Calculated properties

Formula  Symmetry  Functional  L*  CIELAB red-green coordinate a*  b*  Chroma (C*ab)
Ca₂GaGe₄Pd₃  No. 115  DFT-r2SCAN  77  5  11  12
Ba₂Ge₂Ni₃  No. 51  DFT-r2SCAN  75  0.00  4  4
CNTa₆  No. 163  DFT-r2SCAN  78  -1  -1  1
BaLaPt₂Sb₂  No. 164  r2SCAN+rVV10  66  5  9  10
Ir₅MgSc₆  No. 71  DFT-r2SCAN  73  7  11  13
CaGaGe₂Pd  No. 119  DFT-r2SCAN  77  0.00  0.00  0.00
MgZr2Ga  P4/mmm  DFT-r2SCAN  76  1  0.00  1
Ir₂PtZn₄  No. 65  DFT-r2SCAN  77  1  6  6
Ta2NbRu3  P4/mmm  DFT-r2SCAN  78  2  -2  3
Ga₆Rh₄Sr  No. 187  DFT-r2SCAN  82  2  3  3
Bi₅Ga₂Sr₄  No. 10  r2SCAN+rVV10  75  -3  -1  3
Ag₂Al₈Cu₃  No. 65  DFT-r2SCAN  81  -3  -6  6
ScY₃Zn₂  No. 123  DFT-r2SCAN  75  -2  0.00  2
CsUSeS  R3m  r2SCAN+rVV10  42  1  -9  9
CuIr₂Ti  No. 123  DFT-r2SCAN  84  -2  -2  3
Co₂MnZn  No. 123  DFT-r2SCAN  78  -1  0.00  1
Ag₂AuCu₂Zn₂  No. 12  DFT-r2SCAN  92  0.00  27  27
Pd3CuAu4  C2/m  DFT-r2SCAN  80  2  4  5
As₄Ba₃Cu₄  No. 12  DFT-r2SCAN  71  0.00  5  5
HfMoV  No. 74  DFT-r2SCAN  84  -2  2  2
Hf₅MoZn₄  No. 123  DFT-r2SCAN  77  0.00  3  3
SrIn6Sn  Cmmm  DFT-r2SCAN  93  1  0.00  1
Al₉BaRh  No. 194  DFT-r2SCAN  84  1  0.00  1
AuLaSi₃Y  No. 69  DFT-r2SCAN  75  3  4  5